Simulation summary

TbScO3 (terbium scandate) (Pnma, No. 62) by LAK → unit cell volume (Z = 4) 252.2 Å³
Al4P3Sb (Pmm2) by HSE06 → unit cell volume 179.5 Å³, number of formula units Z 1
Ba4Zn4Ge19 (R3) by r²SCAN → unit cell volume (hexagonal axes, Z = 6) 3757 Å³
CdTe (cadmium telluride) by PBEsol → unit cell volume 273.8 Å³, number of formula units Z 4